First-principles data

r2SCAN predicts that tetragonal TiNbN2 (space group No. 123) has a width of the energy range where the principal components of Re ε differ in sign of 0.00 eV and an average interband ε₂ between 800 and 2500 nm of 12.

r2SCAN predicts that tetragonal LaYCu (space group No. 107) has a width of the energy range where the principal components of Re ε differ in sign of 0.00 eV and an average interband ε₂ between 800 and 2500 nm of 45.

r2SCAN gives monoclinic Ti6ON5 (space group No. 12) a width of the energy range where the principal components of Re ε differ in sign of 0.00 eV and an average interband ε₂ between 800 and 2500 nm of 46.

r2SCAN predicts that tetragonal WNi6Al (space group No. 123) has a width of the energy range where the principal components of Re ε differ in sign of 0.00 eV and an average interband ε₂ between 800 and 2500 nm of 46.

r2SCAN gives tetragonal Ca3Pd5Zn2 (space group No. 127) a width of the energy range where the principal components of Re ε differ in sign of 0.00 eV and an average interband ε₂ between 800 and 2500 nm of 31.

r2SCAN predicts that Ca4PtCu3 (space group Pmm2) has a width of the energy range where the principal components of Re ε differ in sign of 0.00 eV and an average interband ε₂ between 800 and 2500 nm of 24.

r²SCAN+rVV10 gives rhombohedral Y8Ge3AsTe4 (space group No. 166) a width of the energy range where the principal components of Re ε differ in sign of 0.00 eV and an average interband ε₂ between 800 and 2500 nm of 4.4.

r2SCAN gives orthorhombic Y6Pt5Ag (space group No. 71) a width of the energy range where the principal components of Re ε differ in sign of 0.00 eV and an average interband ε₂ between 800 and 2500 nm of 15.

r2SCAN predicts that orthorhombic Sc2Ni3Al5 (space group No. 36) has a width of the energy range where the principal components of Re ε differ in sign of 0.00 eV and an average interband ε₂ between 800 and 2500 nm of 40.

r2SCAN predicts that tetragonal LaZnIn5 (space group No. 123) has a width of the energy range where the principal components of Re ε differ in sign of 0.00 eV and an average interband ε₂ between 800 and 2500 nm of 57.

r2SCAN predicts that orthorhombic ordered LaGa2.5Al0.5 (space group No. 38) has a width of the energy range where the principal components of Re ε differ in sign of 0.00 eV and an average interband ε₂ between 800 and 2500 nm of 40.

r2SCAN gives tetragonal LaYAl (space group No. 107) a width of the energy range where the principal components of Re ε differ in sign of 0.00 eV and an average interband ε₂ between 800 and 2500 nm of 44.